Computed values

crystal	space group	method	result
SnLa4AsTe2	P2/m, monoclinic	r²SCAN+rVV10	electric field gradient (EFG) Vzz at tin nuclei 1.69 ×10²¹ V/m²; quadrupole asymmetry parameter for tin 0.24; electric field gradient (EFG) Vzz at arsenic nuclei 1.38 ×10²¹ V/m²; quadrupole asymmetry parameter for arsenic 0.86; magnitude of the As quadrupole coupling constant 10.4 MHz; highest NQR transition frequency for As 5.78 MHz
CrSr2O4	P2_1/c, monoclinic	r²SCAN+U	electric field gradient (EFG) Vzz at chromium nuclei 1.54 ×10²¹ V/m²; quadrupole asymmetry parameter for chromium 0.55; magnitude of the Cr quadrupole coupling constant 5.60 MHz; highest NQR transition frequency for Cr 2.94 MHz
ZrRb2CsCl8	P2/m, monoclinic	r²SCAN+rVV10	electric field gradient (EFG) Vzz at cesium nuclei 3.12 ×10²¹ V/m²; quadrupole asymmetry parameter for cesium 0.50; magnitude of the Cs quadrupole coupling constant 0.259 MHz; highest NQR transition frequency for Cs 0.054 MHz; electric field gradient (EFG) Vzz at rubidium nuclei -2.49 ×10²¹ V/m²; quadrupole asymmetry parameter for rubidium 0.45
Sc2IO6	P42/mnm	DFT (r2SCAN)	electric field gradient (EFG) Vzz at scandium nuclei 2.74 ×10²¹ V/m²; quadrupole asymmetry parameter for scandium 0.44; magnitude of the Sc quadrupole coupling constant 14.6 MHz; highest NQR transition frequency for Sc 3.07 MHz; electric field gradient (EFG) Vzz at iodine nuclei -3.80 ×10²¹ V/m²; quadrupole asymmetry parameter for iodine 0.19
Bi6PtBa2	P-3m1, trigonal	r²SCAN+rVV10	electric field gradient (EFG) Vzz at barium nuclei 3.23 ×10²¹ V/m²; quadrupole asymmetry parameter for barium 0.00; magnitude of the Ba quadrupole coupling constant 18.4 MHz; highest NQR transition frequency for Ba 9.21 MHz; electric field gradient (EFG) Vzz at bismuth nuclei 34.9 ×10²¹ V/m²; quadrupole asymmetry parameter for bismuth 0.87
MoFe2Ba3O9	P-3m1, trigonal	r²SCAN+U	electric field gradient (EFG) Vzz at iron nuclei 1.68 ×10²¹ V/m²; quadrupole asymmetry parameter for iron 0.00; electric field gradient (EFG) Vzz at molybdenum nuclei 0.45 ×10²¹ V/m²; quadrupole asymmetry parameter for molybdenum 0.00; magnitude of the Mo quadrupole coupling constant 0.239 MHz; highest NQR transition frequency for Mo 0.072 MHz
Ni2Co3Fe2	C2/m, monoclinic	DFT (r2SCAN)	electric field gradient (EFG) Vzz at iron nuclei 1.59 ×10²¹ V/m²; quadrupole asymmetry parameter for iron 0.16; electric field gradient (EFG) Vzz at nickel nuclei -1.44 ×10²¹ V/m²; quadrupole asymmetry parameter for nickel 0.26; magnitude of the Ni quadrupole coupling constant 5.62 MHz; highest NQR transition frequency for Ni 2.84 MHz
InWNb6	Pm-3, cubic	DFT (r2SCAN)	electric field gradient (EFG) Vzz at niobium nuclei 12.5 ×10²¹ V/m²; quadrupole asymmetry parameter for niobium 0.93; magnitude of the Nb quadrupole coupling constant 96.6 MHz; highest NQR transition frequency for Nb 14.9 MHz; electric field gradient (EFG) Vzz at tungsten nuclei 0.00 ×10²¹ V/m²; electric field gradient (EFG) Vzz at indium nuclei 0.00 ×10²¹ V/m²
PuHgTlBr6	P-31c, trigonal	r²SCAN+U	electric field gradient (EFG) Vzz at thallium nuclei -1.22 ×10²¹ V/m²; quadrupole asymmetry parameter for thallium 0.62; electric field gradient (EFG) Vzz at bromine nuclei -15.7 ×10²¹ V/m²; quadrupole asymmetry parameter for bromine 0.81; magnitude of the Br quadrupole coupling constant 117 MHz; highest NQR transition frequency for Br 64.9 MHz
YScCTe	P-6m2	DFT (r2SCAN)	electric field gradient (EFG) Vzz at carbon nuclei 0.25 ×10²¹ V/m²; quadrupole asymmetry parameter for carbon 0.00
IrCo2Zr2	Immm, orthorhombic	DFT (r2SCAN)	electric field gradient (EFG) Vzz at zirconium nuclei -4.65 ×10²¹ V/m²; quadrupole asymmetry parameter for zirconium 0.39; magnitude of the Zr quadrupole coupling constant 19.8 MHz; highest NQR transition frequency for Zr 5.77 MHz; electric field gradient (EFG) Vzz at cobalt nuclei 2.33 ×10²¹ V/m²
Ra4Te3Se	Cmmm, orthorhombic	r²SCAN+rVV10	electric field gradient (EFG) Vzz at selenium nuclei 0.79 ×10²¹ V/m²; quadrupole asymmetry parameter for selenium 0.81